DFT results

| compound | symmetry | theory | remark | net magnetic moment [μB/formula unit] |
|---|---|---|---|---|
| LuReB4 | Cmmm, orthorhombic | DFT (r2SCAN) | - | 0.00 |
| VSnS4 | Cmmm, orthorhombic | DFT (PBE) | another spin order may be lower | 1.05 |
| W2MnSe4Te2 | P3m1, trigonal | DFT-LDA | not the ground state | 1.00 |
| SrAgBr6 | P-1, triclinic | r2SCAN+rVV10 | - | 0.00 |
| Hf3Zr3RuIn2 | P-62m | DFT (r2SCAN) | - | 0.00 |
| LaRu2Zn2 | P4/nmm | DFT (r2SCAN) | - | 0.00 |
| SrCaZrVO6 | F-43m, cubic | DFT-LDA | another spin order may be lower | 0.81 |
| ZrNbSn | I4/mmm, tetragonal | DFT (r2SCAN) | - | 0.00 |
| CaCrFeO4 | Pmmn, orthorhombic | PBE+U | - | 0.00 |
| Co2Ga3 | P-4c2, tetragonal | DFT (r2SCAN) | - | 0.01 |
| RbNbO3 | R3m, rhombohedral | DFT (r2SCAN) | - | 0.00 |
| Ba3Sn2P4 | P2_1/c, monoclinic | DFT (r2SCAN) | - | 0.00 |
| V2O3F | P2_1, monoclinic | r2SCAN+U | - | 3.0 |
| TiVP | Pnma, orthorhombic | DFT (r2SCAN) | - | 0.00 |
| CaRu2ZrO6 | R32, rhombohedral | DFT (r2SCAN) | another spin order may be lower | 2.0 |
| Na6TiVO7 | Pc, monoclinic | PBE+U | another spin order may be lower | 1.01 |